First-principles data

Within r2SCAN+U, an Ag1 Cr1 F4(001) slab [No. 14] (F-terminated, with F and AgCr beneath) is found to have a sphere-integrated magnetisation of the outermost chromium atoms of 2.31 Bohr magnetons. Within r2SCAN+rVV10, In(101) on Mg2SiO4(100) (olivine structure) is found to have an interface distance d_int of 2.31 Å. cubic platinum(110) on top of cubic lithium telluride (110), fit 3 was studied in r2SCAN+rVV10, where its closest atomic contact across the interface equals 2.51 Å and its interfacial dipole equals 1.56 eV. A dilute Co solute in ε-Ag3Sn was studied in DFT-r2SCAN (remark: it replaces Ag), where its dissolution energy at saturation equals 0.95 eV, its ΔV equals -5.7 Å³ per solute atom and its solute magnetic moment equals 1.9 Bohr magnetons. Ag1 In2 Zr2 [No. 12] was studied in DFT-r2SCAN, where its EFG Vzz (Ag) equals 3.16 ×10²¹ V/m² and its (Vxx − Vyy)/Vzz at the Ag site equals 0.50. Within r2SCAN+rVV10 with HSE06 band edges, trigonal nickel ditelluride (0001) on a triclinic HZO(101) [baddeleyite (-101)] substrate (remark: this method failed a lab check: a barrier's change between two metals on one substrate) is found to have an electron Schottky barrier of 2.55 eV and a hole Schottky barrier of 2.81 eV. Within DFT-r2SCAN, SrCa2BN3 [P4/mmm] is found to have a magnetic moment of 0.00 μ_B/atom. Hf2 In1 Rh2 [No. 127] was studied in DFT-r2SCAN, where its Im ε_inter at ħω = 0.5 eV equals 75, its Im ε_inter at ħω = 0.75 eV equals 50, its Im ε_inter at ħω = 1 eV equals 40, its Im ε_inter at ħω = 1.25 eV equals 33, its Im ε_inter at ħω = 1.5 eV equals 21 and its Im ε_inter at ħω = 2 eV equals 14.